DFT results

1. hexagonal ordered Nb₂CSi₀.₅Sn₀.₅ (P-6m2): DFT (PBEsol) density of states within about 0.2 eV of the Fermi level 0.477 states/eV per atom, shear modulus (Hill average) 98.40 GPa, Young's modulus (Hill average) 252.9 GPa, elastic constant C11 295.2 GPa, elastic constant C12 125.9 GPa, elastic constant C13 156.4 GPa
2. rhombohedral Ge₅C₃ (R3m): hybrid DFT (HSE06) volume 15.4 Å³ per atom
3. monoclinic Ag₆Au₃In₂ (C2/m): DFT (r2SCAN) permittivity at 633 nm (ε1) -16, permittivity at 633 nm (ε2) 6.6
4. monoclinic Li₃Ba₂NbN₄ (C2/c): DFT (r2SCAN) hole Frohlich coupling 3.96, hole polaron binding 184 meV, mean longitudinal polar phonon 44 meV
5. rhombohedral Ga₃AlBP₅ (R3m): DFT (PBEsol) (remark: doubtful) static dielectric constant 11.8
6. Ra3Fe2AmO9 (P-3m1): r²SCAN+U distance to the next valence band of its spin 0.00 eV
7. tetragonal GdPdSb₂ (P4/nmm): DFT (r2SCAN) states at the Fermi level per eV per atom of its element (Gd 5d) 0.54, states at the Fermi level per eV per atom of its element (Gd 4f) 0.067, states at the Fermi level per eV per atom of its element (Pd 4d) 0.41, states at the Fermi level per eV per atom of its element (Sb 5s) 0.029, states at the Fermi level per eV per atom of its element (Sb 5p) 0.49
8. orthorhombic IrAuZn₂ (Cmmm): DFT (r2SCAN) reflectance (450 nm) 48 %, reflectance (550 nm) 57 %, reflectance (633 nm) 58 %, reflectance (650 nm) 59 %
9. Na2YBiTe4 (P2/m), +1% biaxial strain in the (100) plane: DFT (r2SCAN) static dielectric constant 25.8
10. orthorhombic Ta₆W₅Ga (Immm): DFT (r2SCAN) nearest neighbours (Ta–W) 2.76 Å, nearest neighbours (Ta–Ga) 2.81 Å
11. trigonal Cd₃Zn₃S₄Te₂ (P3m1): PET-OMat-S (machine-learned potential) formation energy -0.60 eV per atom
12. a-Hf₀.₃₇Zr₀.₃₃Al₀.₃O₁.₄₆N₀.₂₆: r²SCAN with HSE06's shift (remark: a learned potential made the glass) calculated Tauc gap 4.162 eV, refractive index at 633 nm 2.140
13. tetragonal erbium rhodium boride (P4₂/nmc): DFT (r2SCAN) states at the Fermi level 0.46 per eV per atom
14. orthorhombic KCuUSe₃ (Cmcm): r²SCAN+rVV10 elongation of the equilibrium shape 1.02, flatness of the equilibrium shape 1.61, share of the equilibrium shape on its main form of face 39 %, mean surface energy of the equilibrium shape 0.50 J/m², formation energy of a 5 nm particle -1.202 eV per atom, sphericity of the equilibrium shape 0.87
15. orthorhombic LaMg₁₀Pd₂ (Fmmm): DFT (r2SCAN) shear modulus 24.0 GPa, Young's modulus 61.8 GPa, Poisson ratio 0.29, density 3.47 g/cm³, hydrostatic bulk modulus 48.9 GPa, universal anisotropy index 1.7
16. tetragonal Pt₄Cu₃Sn (I4/mmm): hybrid DFT (HSE06) volume 14.5 Å³ per atom